{"compound": "wurtzite AlN", "space_group": "P63mc", "system": "Hf interstitial migration, q = +2", "method": "DFT-HSE06", "2D migration barrier in the (0 0 1) plane [eV]": 2.37}
{"compound": "HgZn4SeS4", "space_group": "I-4", "system": "(132) surface", "method": "band alignment in G0W0 (on r²SCAN's bands)", "surface ionisation potential of the most stable crystal face from one-shot GW [eV]": 7.06, "surface G0W0 electron affinity [eV]": 4.42}
{"compound": "rhombohedral Ni3C", "method": "HSEsol", "density of states N(E) averaged over approximately EF ± 0.2 eV [states/eV per atom]": 0.361}
{"compound": "Co3ZnB2", "space_group": "C2/m", "method": "DFT-r2SCAN", "unscreened plasma frequency [eV]": 2.00, "Fermi velocity vF (rms) [×10⁵ m/s]": 2.06, "resistivity–mean free path product (ρλ) [×10⁻¹⁶ Ω m²]": 27.2, "plasma frequency along the direction where it is lowest [eV]": 1.00, "ωp,max [eV]": 2.82, "ρ × λ (best axis) [×10⁻¹⁶ Ω m²]": 15.0}
{"compound": "Hf2B2N", "space_group": "R-3m", "system": "(01-15) slab", "method": "DFT-PBEsol", "surface energy [J/m²]": 2.23}
{"compound": "WC-type VN", "measured": "VN (Fm-3m): linear thermal expansion coefficient = 8.1 10⁻⁶/K (294 to 1366 K, approximate)", "method": "DFT-r2SCAN", "fraction of the positive contribution to thermal expansion canceled by modes with negative Grüneisen parameters at 300 K (r2SCAN) [%]": 0.00, "αV/3 at 300 K (r2SCAN, full QHA) [ppm/°C]": 4.9}
{"compound": "diamond-cubic Ge", "space_group": "Fd-3m", "system": "Li(Ge)", "method": "r²SCAN with HSE06 band edges", "remark": "further charges may be stable", "E(0/-) - E_VBM [eV]": 0.01, "E_CBM - E(0/-) [eV]": 0.75}
{"compound": "LaBi3Se6", "space_group": "P21/m", "system": "Se(i)", "method": "r²SCAN+rVV10 with HSE06 band edges", "remark": "further charges may be stable", "emission linewidth at 300 K for electron capture by the -1 charge state [eV]": 0.34}